rock-salt TaC (space group Fm$\bar{3}$m, cubic) was studied in r2SCAN, where its volume of the conventional unit cell (Z = 4) equals 88.88 Å³.
Within r²SCAN+rVV10, DyICl$_{2}$ (space group C2/m, monoclinic) is found to have a volume of the conventional unit cell (16 atoms) of 545.6 Å³.
Within vdW-DF-cx, Cs2RbScF6 (space group Fm-3m) is found to have a volume of the conventional unit cell of 803.0 Å³, a number of atoms in the cell of 40 and a volume per atom of 20.07 Å³.
trigonal Ge2 Nb1 Ta2 V1 (space group P3m1, No. 156) was studied in PBE, where its volume of the conventional unit cell equals 210.2 Å³, its number of formula units Z equals 2 and its volume per atom equals 17.51 Å³.
Within r²SCAN+rVV10, triclinic NaCr₄Tc(CO)₂₀(C₂HNF₂)₃(CN)F₂ (space group P1) is found to have a volume of the conventional unit cell (68 atoms) of 906.4 Å³ and a volume per atom of 13.33 Å³.
Ba$_{2}$Sr$_{4}$Te$_{5}$S (space group P$\bar{1}$, triclinic) was studied in PBEsol, where its volume of the conventional unit cell (Z = 1) equals 436.3 Å³.
GaHfOSe$_{2}$ (space group R3m, rhombohedral) was studied in r2SCAN, where its volume of the conventional unit cell (hexagonal axes) equals 635.4 Å³ and its number of atoms in the cell equals 30.
MnAgZnIn (space group P4mm, tetragonal) was studied in r2SCAN, where its volume of the conventional unit cell equals 67.61 Å³ and its number of formula units Z equals 1.
Within HSE06, Zr$_{2}$Si$_{2}$TeSe (space group P4mm, tetragonal) is found to have a volume of the conventional unit cell (6 atoms) of 121.9 Å³.
SnCd$_{2}$Se$_{2}$Te (space group P3m1, trigonal) was studied in SevenNet-0 (machine-learned potential), where its volume of the conventional unit cell (Z = 1) equals 158.9 Å³.
MgHgSnGeO$_{6}$ (space group R3, rhombohedral) was studied in SevenNet-l3i5 (machine-learned potential), where its volume of the conventional unit cell (hexagonal axes) equals 357.5 Å³, its number of atoms in the cell equals 30 and its volume per atom equals 11.92 Å³.
LiPt2Al (space group I4/mmm) was studied in r²SCAN+rVV10, where its volume of the conventional unit cell (Z = 2) equals 105.6 Å³ and its volume per atom equals 13.20 Å³.
Within r2SCAN, La2Pd5 (space group Cccm) is found to have a volume of the conventional unit cell (28 atoms) of 561.1 Å³.
Within BEEF-vdW, Zr3TiV6Ir2 (space group R3m) is found to have a volume of the conventional unit cell (hexagonal axes) of 586.9 Å³ and a number of formula units Z of 3.
Within r²SCAN+SOC, Li$_{2}$HgPbTe$_{4}$ (space group I$\bar{4}$2m, tetragonal) is found to have a volume of the conventional unit cell (16 atoms) of 539.2 Å³ and a volume per atom of 33.70 Å³.
Cu$_{7}$Al$_{6}$ (space group R$\bar{3}$m, rhombohedral) was studied in PET-OMat-S (machine-learned potential), where its volume of the conventional unit cell (hexagonal axes) equals 531.2 Å³ and its number of formula units Z equals 3.
Within r2SCAN, Cd$_{2}$PtPuO$_{6}$ (space group C2/m, monoclinic) is found to have a volume of the conventional unit cell of 273.8 Å³ and a number of atoms in the cell of 20.
Within r²SCAN-L, cubic Cs$_{2}$AgBiCl$_{6}$ is found to have a volume of the conventional unit cell (Z = 4) of 1264 Å³.
SrMgZnGe2 (space group I-4m2) was studied in PBEsol, where its volume of the conventional unit cell (10 atoms) equals 212.8 Å³.
Within PBEsol, PbGe (space group F-43m) is found to have a volume of the conventional unit cell of 252.6 Å³, a number of formula units Z of 4 and a volume per atom of 31.57 Å³.
ZrCuSn (space group Pnma, orthorhombic) was studied in r²SCAN+rVV10, where its volume of the conventional unit cell equals 221.2 Å³ and its number of formula units Z equals 4.
AgLuO$_{2}$ (space group I4$_{1}$/amd, tetragonal) was studied in r2SCAN, where its volume of the conventional unit cell (16 atoms) equals 219.4 Å³.
MnBe5Te6 (space group Cm) was studied in PBEsol, where its volume of the conventional unit cell equals 557.3 Å³ and its number of atoms in the cell equals 24.
CuAg3 (space group Pm-3m) was studied in r2SCAN, where its volume of the conventional unit cell equals 63.76 Å³ and its number of atoms in the cell equals 4.